First-principles data

compound & space group & theory & remark & magnetic moment [μB per formula unit] \\
\hline
Mn$_2$O$_4$H & P2$_1$, #4 & r²SCAN+U+rVV10 & - & 7.0 \\
cubic AcCuO3 & #221 & DFT-r2SCAN & - & 0.00 \\
MnAlB3O7 & C2/m & r²SCAN+U & the magnetic order is undecided & 0.00 \\
FeLa$_3$O$_7$ & Cmcm, #63 & r²SCAN+U & - & 3.15 \\
AlPt$_8$ & I4/mmm, #139 & DFT-r2SCAN & - & 0.00 \\
Lu2S2BrCl & Pmm2 & r²SCAN+D4 & - & 0.00 \\
ZnHfTa2O8 & P2 & DFT-HSE06 & - & 0.00 \\
ReV$_3$S$_8$ & Pmm2, #25 & PBE+D3(BJ) & another spin order may be lower & 1.40 \\